LuTiO3 in Pnma, no. 62 / r2SCAN+U / energy above the hull (EAH) 0.0 meV atom⁻¹ / crystal density 7.97 g cm⁻³
α-LaB3O6, point defect C(O), 8f site at (0.1, 0.31, 0.99), most favorable growth conditions for the defect / r2SCAN with HSE06 band edges / charge-state +4 formation energy (EF at the VB maximum) -4.74 eV / charge-state +3 formation energy (EF at the VB maximum) -2.93 eV / charge-state +2 formation energy (EF at the VB maximum) -1.85 eV / charge-state +1 formation energy (EF at the VB maximum) 1.00 eV / charge-state -1 formation energy (EF at the VB maximum) 7.23 eV / charge-state -2 formation energy (EF at the VB maximum) 11.29 eV
skutterudite IrAs3, hole carriers / r2SCAN+SOC (remark: The undoped crystal's own electrons and holes change the coefficient by 10 μV/K or more up to 10¹⁸ per cm³ at 600 K and up to 10¹⁸ at 900 K, and the second set's often at heavier doping and lower temperature too. Those values hang on the gap, and on giving electrons and holes the same relaxation time. r2SCAN usually makes a gap too narrow. HSE06 gives these bands a gap of 0.78 eV) / maximum PF/τ at 300 K 0.96 ×10¹⁰ W/(m K² s) / maximum PF/τ at 600 K 2.8 ×10¹⁰ W/(m K² s) / maximum PF/τ at 900 K 5.5 ×10¹⁰ W/(m K² s)
KCdB3O6 in C2/c / DFT (r2SCAN) / elastic stiffness C46 6.4 GPa
InCrTe2 in R-3m, no. 166 / r2SCAN+rVV10 / average volume per atom 26.7 Å^3/atom
Na2PtSe2 in Cmc21, no. 36, point defect Br(Se), at (0, 0.22, 0.5), Wyckoff 4a / r2SCAN with HSE06 band edges / trap level Et − Ev (1+/0) 1.02 eV / trap depth Ec − Et (1+/0) 0.80 eV
amorphous Si4O5N2, Pt on Si's site, mean over sites / hybrid DFT (HSE06) (remark: this method missed its lab check in oxides; a learned potential made the glass; HSE06 spreads holes too much in silica; only 3 of 6 sites gave a value; often inside a band) / vertical (Franck–Condon) 0 → +1 transition level above the VBM -0.70 eV / vertical defect level below Ec, charge state 0 to +1 6.14 eV
Tutton salt Cs2Mg(SeO4)2·6H2O / hybrid DFT (HSE06) / calculated band-gap energy 6.18 eV